Simulation summary

Sb2Te3 in R-3m, No. 166 / PBE+D3(BJ) / conventional cell volume (hexagonal axes, Z = 3): 472.7 Å³ / volume per atom: 31.51 Å³
ScAgSnS4 in Imma, No. 74 / HSE / conventional cell volume (28 atoms): 624.1 Å³ / volume per atom: 22.29 Å³